Simulation summary

With r²SCAN, we obtain for MnCu2SiSe4 (space group I-42m) an electron effective mass of 0.40 electron masses.
With HSE06+D3(BJ), we obtain for Sb6S4Te5 (space group Cm) (remark: doubtful: the result may have an error that comes from the set-up or the analysis) an electron effective mass of 0.19 electron masses.